First-principles data

Formula, Space group, System, Theory, Remark, Result
ScW5, C2/m, -, PBEsol, -, volume 16.1 A^3/atom
ScHfSi2, Amm2, -, r2SCAN, -, minimum Si–Si interatomic distance 2.45 Å; distance between the nearest scandium and silicon atoms 2.71 Å; distance between the nearest hafnium and silicon atoms 2.72 Å
a-Zr18.18Al18.18O63.64, -, "V_Al defect, averaged over sites", HSE06, this method failed its lab check; a learned potential made the glass, U_eff (q = -2) -0.31 eV
Sr2PtO3, Immm, -, r2SCAN, -, principal EFG component V_zz at the Sr site -1.47 ×10²¹ V/m²; η of the EFG at Sr 0.43; Sr quadrupolar coupling constant C_Q (absolute value) 10.9 MHz; highest ν_NQR(Sr) 1.78 MHz
(HPOCl3)(AsF6), Pnma, -, r2SCAN+rVV10, -, enthalpy of formation -1.85 eV/atom
defect chalcopyrite CdGa2Se4, I-4, -, a thermal average over PBEsol's bands (fitted to HSE06's), -, electron conductivity mass m*_c from the HSE06 band structure 0.181 m0
BaAgNiF6, C2, -, r2SCAN+U, -, elastic constant C44 28.7 GPa; elastic constant C55 27.3 GPa; elastic constant C66 3.5 GPa; elastic constant C15 8.5 GPa; elastic constant C25 -10.3 GPa; elastic constant C35 0.3 GPa
amorphous 33.3Ga2O3–66.7HfO2 (mol%), -, -, r2SCAN+rVV10, a learned potential made the glass, ion-clamped dielectric constant 3.94; ε_s 15.4
La3Mo2O10, P1, -, r2SCAN+U, -, B/G ratio 2.00; longitudinal speed of sound 5.21 km s⁻¹; transverse speed of sound 2.85 km s⁻¹; Debye velocity 3.18 km s⁻¹; T_Debye 390 K; lower limit of lattice thermal conductivity 1.0 W/(m K)
"I4/mmm In(110)/Fm-3m PrH2(111) stack, lattice match 2", -, -, r2SCAN+rVV10, -, work of separation W_sep 1.37 J m-2; shortest interatomic distance across the interface 3.09 Å; ΔΦ (film relative to the substrate) 1.27 eV
Ti5IrPt4, P4/mmm, -, r2SCAN, -, ρ × λ (worst axis) 14.8 ×10⁻¹⁶ Ω m²
Y8SiTe4Se3, R-3m, -, r2SCAN+rVV10, -, occupation n_4d per Y atom 2.2; occupation n_3p per Si atom 3.2; E_F-referenced center of mass of the occupied Si 3p partial DOS -2.32 eV; occupation n_5s per Te atom 1.6; E_F-referenced center of mass of the occupied Te 5s partial DOS -12.58 eV; occupation n_5p per Te atom 4.6